Task: estimate the r²SCAN result for Sn6SiO8 [P63mc].
Answer: cell volume 549.9 Å³ and number of formula units Z 2

Q: What does GGA-PBEsol give for Sc3GaO6 [Cm]?
A: The cell volume (Z = 2) is 229.5 Å³.

Task: estimate the r2SCAN+U result for ZrVF6 [Fm-3m].
Answer: cell volume 543.7 Å³ and number of formula units Z 4

Task: estimate the r²SCAN result for WCdBa2O6 [I4/m].
Answer: cell volume 294.0 Å³, number of atoms in the cell 20 and volume per atom 14.70 Å³

Q: What does GGA-PBE give for ZnMg4O5 [I4/mmm]?
A: The cell volume is 194.3 Å³ and the number of atoms in the cell is 20.

Q: What does GGA-PBEsol give for Ba2TiSnO6 [P4/mmm]?
A: The cell volume is 134.0 Å³ and the number of atoms in the cell is 10.

Q: What does r²SCAN give for β2-ThNa2F6?
A: The cell volume is 117.5 Å³ and the number of formula units Z is 1.

Task: estimate the r²SCAN result for MnVC [Pna21].
Answer: cell volume 126.5 Å³ and number of formula units Z 4